Calculated properties

Within r²SCAN+rVV10, RhF4 (Cmmm) is found to have a Rh-site V_zz of 22.7 ×10²¹ V/m² and an EFG asymmetry (Rh) of 0.07.
Within r²SCAN+rVV10, Y2ScSb3 (C2/m) is found to have a Sc-site V_zz of 0.06 ×10²¹ V/m², an EFG asymmetry (Sc) of 0.22, a magnitude of the Sc quadrupole coupling constant of 0.327 MHz and a highest Sc NQR frequency of 0.070 MHz.
CaPtRhO6 (P-31c) was studied in DFT-r2SCAN, where its Ca-site V_zz equals -0.70 ×10²¹ V/m², its EFG asymmetry (Ca) equals 0.00, its magnitude of the Ca quadrupole coupling constant equals 0.691 MHz, its highest Ca NQR frequency equals 0.148 MHz, its Rh-site V_zz equals 2.52 ×10²¹ V/m² and its EFG asymmetry (Rh) equals 0.00.
FrMn2P6O18 (C2/m) was studied in r²SCAN+U, where its Fr-site V_zz equals 17.9 ×10²¹ V/m², its EFG asymmetry (Fr) equals 0.09, its Mn-site V_zz equals 2.63 ×10²¹ V/m², its EFG asymmetry (Mn) equals 1, its magnitude of the Mn quadrupole coupling constant equals 21.0 MHz and its highest Mn NQR frequency equals 5.56 MHz.
Within DFT-r2SCAN, Sc2ZnIn (P4/mmm) is found to have a Sc-site V_zz of 0.43 ×10²¹ V/m², an EFG asymmetry (Sc) of 0.00, a magnitude of the Sc quadrupole coupling constant of 2.28 MHz, a highest Sc NQR frequency of 0.489 MHz, a Zn-site V_zz of 2.67 ×10²¹ V/m² and an EFG asymmetry (Zn) of 0.00.
Sr3P3O10Cl (Pnma) was studied in DFT-r2SCAN, where its Cl-site V_zz equals -3.68 ×10²¹ V/m², its EFG asymmetry (Cl) equals 0.26, its magnitude of the Cl quadrupole coupling constant equals 7.26 MHz and its highest Cl NQR frequency equals 3.67 MHz.
IrGa2Al (Cmcm) was studied in DFT-r2SCAN, where its Ga-site V_zz equals -4.67 ×10²¹ V/m², its EFG asymmetry (Ga) equals 0.47, its magnitude of the Ga quadrupole coupling constant equals 19.3 MHz, its highest Ga NQR frequency equals 10.0 MHz, its Al-site V_zz equals -5.04 ×10²¹ V/m² and its EFG asymmetry (Al) equals 0.93.
Ca2CdUS6 (R3) was studied in r²SCAN+rVV10, where its Cd-site V_zz equals 1.94 ×10²¹ V/m², its EFG asymmetry (Cd) equals 0.00, its U-site V_zz equals -5.76 ×10²¹ V/m² and its EFG asymmetry (U) equals 0.00.
Within r²SCAN+rVV10, TlAg2LaCl6 (R3) is found to have a Tl-site V_zz of 6.32 ×10²¹ V/m², an EFG asymmetry (Tl) of 0.00, a La-site V_zz of 2.01 ×10²¹ V/m², an EFG asymmetry (La) of 0.00, a magnitude of the La quadrupole coupling constant of 10.0 MHz and a highest La NQR frequency of 2.15 MHz.
Sc5Pt6Sn (Immm) was studied in DFT-r2SCAN, where its Sn-site V_zz equals 4.33 ×10²¹ V/m² and its EFG asymmetry (Sn) equals 0.44.
Sc3AgGa5 (P-62m) was studied in DFT-r2SCAN, where its Sc-site V_zz equals -2.42 ×10²¹ V/m², its EFG asymmetry (Sc) equals 0.32, its magnitude of the Sc quadrupole coupling constant equals 12.9 MHz, its highest Sc NQR frequency equals 2.72 MHz, its Ag-site V_zz equals -1.34 ×10²¹ V/m² and its EFG asymmetry (Ag) equals 0.00.
ZrFe2GeC (Cmcm) was studied in DFT-r2SCAN, where its Zr-site V_zz equals 6.31 ×10²¹ V/m², its EFG asymmetry (Zr) equals 0.01, its magnitude of the Zr quadrupole coupling constant equals 26.9 MHz, its highest Zr NQR frequency equals 8.06 MHz, its Fe-site V_zz equals -2.64 ×10²¹ V/m² and its EFG asymmetry (Fe) equals 0.87.
Within DFT-r2SCAN, Ta2Rh3Zn (P-3m1) is found to have a Zn-site V_zz of -0.85 ×10²¹ V/m², an EFG asymmetry (Zn) of 0.00, a magnitude of the Zn quadrupole coupling constant of 2.50 MHz and a highest Zn NQR frequency of 0.751 MHz.
La3ScIn2 (Cmmm) was studied in DFT-r2SCAN, where its Sc-site V_zz equals 1.67 ×10²¹ V/m², its EFG asymmetry (Sc) equals 0.98, its magnitude of the Sc quadrupole coupling constant equals 8.87 MHz, its highest Sc NQR frequency equals 1.70 MHz, its In-site V_zz equals -3.73 ×10²¹ V/m² and its EFG asymmetry (In) equals 0.51.
Within DFT-r2SCAN, MgPd6Bi (P4/mmm) is found to have a Mg-site V_zz of -0.30 ×10²¹ V/m², an EFG asymmetry (Mg) of 0.00, a magnitude of the Mg quadrupole coupling constant of 1.44 MHz, a highest Mg NQR frequency of 0.432 MHz, a Bi-site V_zz of 2.06 ×10²¹ V/m² and an EFG asymmetry (Bi) of 0.00.
Within r²SCAN+rVV10, CsPbTmBr6 (P312) is found to have a Br-site V_zz of -9.89 ×10²¹ V/m², an EFG asymmetry (Br) of 0.50, a magnitude of the Br quadrupole coupling constant of 73.8 MHz and a highest Br NQR frequency of 38.4 MHz.